## Lu₂ScSn₃O₆ [C2/m, No. 12]
r2SCAN results
unit cell volume: 383.0 Å³
number of formula units Z: 2

## Tl₂ReI₆ [Fm3̄m, No. 225]
r²SCAN+rVV10 results
unit cell volume (36 atoms): 1345 Å³

## NbZrTa₂Ge₂ [I4mm, No. 107]
r²SCAN-L results
conventional cell volume: 216.9 Å³
number of formula units Z: 2

## OsBiSe [P21/c]
r2SCAN results
volume of the conventional unit cell (12 atoms): 256.7 Å³
volume per atom: 21.39 Å³

## Li₂Sm₂Ge₃ [Cmcm, No. 63]
r2SCAN results
cell volume (Z = 4): 557.2 Å³

## MgHg₂Zn₃S₆ [Cm, No. 8]
r²SCAN+rVV10 results
volume of the conventional unit cell: 522.1 Å³
number of atoms in the cell: 24

## LaOs2 [P63/mmc]
revPBE results
cell volume V (Z = 4): 235.2 Å³

## BeP₂ [C2/c, No. 15]
HSE06 results
unit cell volume (48 atoms): 752.2 Å³

## SrCdGa₄O₈ [Imm2, No. 44]
r2SCAN results
conventional cell volume: 371.3 Å³
number of atoms in the cell: 28
volume per atom: 13.26 Å³

## LaLuSe₃ [Cmcm, No. 63]
HSE06 results
volume of the conventional unit cell (Z = 4): 535.4 Å³

## SrSn2Te3 [P-3m1]
PET-OMAD-S (machine-learned potential) results
unit cell volume (6 atoms): 199.0 Å³

## Hf₂PdSb₃ [P4̄m2, No. 115]
r2SCAN results
unit cell volume: 132.6 Å³
number of formula units Z: 1

## TiCo₄Al₈ [I4/mmm, No. 139]
PBE results
volume of the unit cell (Z = 2): 355.8 Å³

## Zr₂CN [P4/mmm, No. 123]
PET-OMAD-S (machine-learned potential) results
conventional cell volume: 48.92 Å³
number of atoms in the cell: 4

## Ti₅Hf [Amm2, No. 38]
r2SCAN results
unit cell volume: 218.0 Å³
number of formula units Z: 2
volume per atom: 18.17 Å³

## YRbO₂ [R3̄m, No. 166]
MACE-MPA-0 (machine-learned potential) results
conventional cell volume (hexagonal axes, 12 atoms): 243.1 Å³

## NaCaI₃ [R3c, No. 161]
r²SCAN+rVV10 results
conventional cell volume (hexagonal axes, 30 atoms): 1146 Å³
volume per atom: 38.21 Å³

## In2Ga5P3Sb4 [R3m]
PBEsol results
conventional cell volume (hexagonal axes): 1107 Å³
number of formula units Z: 3

## La₄Ir₂I₃ [R3̄m, No. 166]
vdW-DF3-opt2 results
unit cell volume (hexagonal axes, Z = 3): 878.0 Å³
volume per atom: 32.52 Å³

## Pd5CuTe [P4/mmm]
r2SCAN results
conventional cell volume (Z = 1): 114.9 Å³

## Al3InO6 [R3]
PBE results
cell volume (hexagonal axes): 292.1 Å³
number of formula units Z: 3
volume per atom: 9.736 Å³

## VTeSe [P3m1, No. 156]
r2SCAN results
unit cell volume: 73.74 Å³
number of atoms in the cell: 3
volume per atom: 24.58 Å³

## cubic ZrO₂ [Fm3̄m, No. 225]
BEEF-vdW results
unit cell volume (12 atoms): 135.1 Å³

## HfTiN₂ [P4/mmm, No. 123]
PET-MAD-S 1.6 (machine-learned potential) results
volume of the conventional unit cell: 42.83 Å³
number of formula units Z: 1

## LuBiSe₃ [R3m, No. 160]
r²SCAN+rVV10 results
unit cell volume (hexagonal axes): 415.2 Å³
number of formula units Z: 3
volume per atom: 27.68 Å³

## Cs2CrF5 [P4/mmm]
r2SCAN results
volume of the conventional unit cell: 172.4 Å³
number of atoms in the cell: 8

## CaRuP [P4/nmm, No. 129]
r2SCAN results
volume of the conventional unit cell (Z = 2): 110.8 Å³

## Ca3SrTa2O9 [P-3m1]
HSE06 results
unit cell volume: 225.1 Å³
number of atoms in the cell: 15

## Ca₃AuN [Pm3̄m, No. 221]
PBEsol+D3(BJ) results
unit-cell volume: 104.2 Å³
number of atoms in the cell: 5

## Y₂RhIrIn₄ [Amm2, No. 38]
r2SCAN results
conventional cell volume (16 atoms): 347.8 Å³

## K₄Ge(P₂S₆)₂ [C2/c, No. 15]
rev-vdW-DF2 results
unit cell volume (84 atoms): 2131 Å³

## ordered Sn₀.₂₅Si₀.₇₅ [Pmmn, No. 59]
PET-OMAD-S (machine-learned potential) results
unit cell volume: 185.5 Å³
number of atoms in the cell: 8